Calculated properties

When ScTlSSe (P-6m2) is calculated with r2SCAN (remark: without LO-TO splitting), the highest optical phonon frequency at Γ is 336 cm-1.
When MgCuAl2 (Cmcm) is calculated with r2SCAN (remark: without LO-TO splitting), the highest optical phonon frequency at Γ is 331 cm-1.
We ran r2SCAN on magnesium gallium selenide (Fd-3m) (in the unit cell of MgSc2Se4) (remark: without LO-TO splitting) and found that its highest optical phonon frequency at Γ is 245 cm-1.
When MgInGaTe4 (I-4) is calculated with r2SCAN+rVV10 (remark: without LO-TO splitting), the highest optical phonon frequency at Γ is 254 cm-1.